First-principles data

| Formula | Space group | Theory | 4s-projected electron count per Ge site in the occupied bands | E_F-referenced center of mass of the occupied Ge 4s partial DOS [eV] | 4p-projected electron count per Ge site in the occupied bands | E_F-referenced center of mass of the occupied Ge 4p partial DOS [eV] |
|---|---|---|---|---|---|---|
| Ni9Ga2Ge | P4/mmm | r²SCAN | 1.5 | -9.69 | 3.0 | -4.95 |